First-principles data

Bi2RuFeO6 [R3] by SevenNet-l3i5 (machine-learned potential) → volume of the unit cell (hexagonal axes, 30 atoms) 383.5 Å³